Calculated properties

Q: What does hybrid DFT (HSE06) give for CsWO$_{2}$F$_{3}$ (Imma)?
A: The calculated E$_{g}$^dir is 5.81 eV.

Task: estimate the hybrid DFT (HSE06) result for K$_{2}$S$_{2}$ (P$\bar{6}$2m).
Answer: calculated E$_{g}$^dir 2.95 eV

Q: What does hybrid DFT (HSE06) give for LiYMgBr$_{6}$ (P312)?
A: The calculated E$_{g}$^dir is 5.30 eV.

Q: What does hybrid DFT (HSE06) give for NaNbN2 (Fd-3m)?
A: The calculated E$_{g}$^dir is 0.61 eV.

Q: What does hybrid DFT (HSE06) give for KAlH$_{4}$ (I4$_{1}$/a)?
A: The calculated E$_{g}$^dir is 6.17 eV, the mass per unit volume is 1.26 g/cm3 and the E$_{compound}$ − E$_{competing}$ phases is -40 meV atom⁻¹.
When KAlH4 (phase not stated) is measured, the density is 1.28 g/cm³ (experimental density, tetragonal).

Task: estimate the r2SCAN+D3 result for MgF$_{2}$·3H$_{2}$O (C2/m).
Answer: calculated E$_{g}$^dir 6.29 eV

Task: estimate the HSE06+D3 result for C$_{3}$N$_{3}$Cl$_{3}$ (C2/c).
Answer: calculated E$_{g}$^dir 5.46 eV, mass per unit volume 1.95 g/cm3 and E$_{compound}$ − E$_{competing}$ phases 113 meV atom⁻¹

Task: estimate the hybrid DFT (HSE06) result for KOCN (Amm2).
Answer: calculated E$_{g}$^dir 5.82 eV

Q: What does DFT (r2SCAN) give for Sr$_{2}$NiTaO$_{6}$ (R$\bar{3}$)?
A: The calculated E$_{g}$^dir is 0.66 eV.

Task: estimate the DFT (r2SCAN) result for RbKSrBr$_{4}$ (Imma).
Answer: calculated E$_{g}$^dir 4.85 eV

Task: estimate the hybrid DFT (HSE06) result for Na$_{2}$Zn$_{6}$O$_{7}$ (C2/m).
Answer: calculated E$_{g}$^dir 2.40 eV

Q: What does hybrid DFT (HSE06) give for KCd$_{4}$P$_{3}$ (R$\bar{3}$m)?
A: The calculated E$_{g}$^dir is 0.62 eV.

Q: What does hybrid DFT (HSE06) give for ordered FeSe$_{0.5}$S$_{1.5}$ (P2$_{1}$)?
A: The calculated E$_{g}$^dir is 1.87 eV.

Task: estimate the hybrid DFT (HSE06) result for AgBSe$_{2}$ (I$\bar{4}$2d).
Answer: calculated E$_{g}$^dir 2.56 eV

Q: What does hybrid DFT (HSE06) give for HBO$_{2}$ (Cc)?
A: The calculated E$_{g}$^dir is 9.53 eV.

Task: estimate the DFT (PBE) result for Ba$_{2}$SiO$_{3}$S (R$\bar{3}$m).
Answer: calculated E$_{g}$^dir 3.34 eV

Task: estimate the r2SCAN0 result for Fr$_{2}$NaLaCl$_{6}$ (P$\bar{3}$m1).
Answer: calculated E$_{g}$^dir 7.24 eV, mass per unit volume 3.90 g/cm3 and E$_{compound}$ − E$_{competing}$ phases 47 meV atom⁻¹

Task: estimate the hybrid DFT (HSE06) result for BaCaCdP$_{2}$ (Cmc2$_{1}$).
Answer: calculated E$_{g}$^dir 1.74 eV

Q: What does hybrid DFT (HSE06) give for KSnSb (P3m1)?
A: The calculated E$_{g}$^dir is 0.73 eV.

Q: What does hybrid DFT (HSE06) give for Sr$_{3}$UN$_{4}$ (Fmm2)?
A: The calculated E$_{g}$^dir is 2.46 eV.

Task: estimate the HSEsol result for LiBiSe$_{2}$ (P$\bar{3}$m1).
Answer: calculated E$_{g}$^dir 1.57 eV, mass per unit volume 6.60 g/cm3 and E$_{compound}$ − E$_{competing}$ phases 27 meV atom⁻¹

Q: What does hybrid DFT (HSE06) give for PbSnI$_{4}$ (P2$_{1}$/m)?
A: The calculated E$_{g}$^dir is 2.09 eV and the calculated E$_{gap}$ with SO coupling is 1.69 eV.

Q: What does hybrid DFT (HSE06) give for CrNbN$_{2}$ (P6$_{3}$/mmc)?
A: The calculated E$_{g}$^dir is 0.06 eV.

Task: estimate the hybrid DFT (HSE06) result for ThTi$_{2}$O$_{6}$ (P$\bar{3}$1m).
Answer: calculated E$_{g}$^dir 4.96 eV

Task: estimate the hybrid DFT (HSE06) result for ordered Cs$_{0.5}$K$_{0.5}$MgF$_{3}$ (P4/mmm).
Answer: calculated E$_{g}$^dir 9.45 eV

Q: What does r2SCAN+U give for Y$_{2}$MnCrO$_{6}$ (P2$_{1}$/c)?
A: The calculated E$_{g}$^dir is 1.35 eV.

Q: What does hybrid DFT (HSE06) give for TlLuTe$_{2}$ (R3m)?
A: The calculated E$_{g}$^dir is 2.35 eV.

Q: What does hybrid DFT (HSE06) give for ordered K$_{0.5}$Na$_{0.5}$ZnSb (P$\bar{3}$m1)?
A: The calculated E$_{g}$^dir is 1.43 eV.

Q: What does DFT (r2SCAN) give for KLaMgMoO6 (F-43m)?
A: The calculated E$_{g}$^dir is 2.39 eV.

Q: What does hybrid DFT (HSE06) give for NH4SnI5 (P-42m)?
A: The calculated E$_{g}$^dir is 1.50 eV.

Q: What does hybrid DFT (HSE06) give for Li3BN2 (C2/m)?
A: The calculated E$_{g}$^dir is 5.10 eV.

Task: estimate the hybrid DFT (HSE06) result for SbI$_{3}$Br$_{2}$Cl$_{6}$ (P$\bar{1}$).
Answer: calculated E$_{g}$^dir 2.11 eV